When RuCoNi2 [R-3m] is calculated with PBE (remark: another spin order may be lower), the magnetic moment is 2.55 μB per formula unit.
We ran r2SCAN on monoclinic La-Ni-Ga compound La3Ni2Ga3 [C2/m, No. 12] and found that its magnetic moment is 0.00 μB per formula unit.
When tetragonal Nb-Fe-Au compound NbFe2Au7 [P4/nmm, No. 129] is calculated with r2SCAN (remark: the magnetic order is undecided), the magnetic moment is 5.46 μB per formula unit.
We ran r²SCAN+U on YVW2O8 [P2/c] and found that its total magnetic moment is 4.00 μB per formula unit.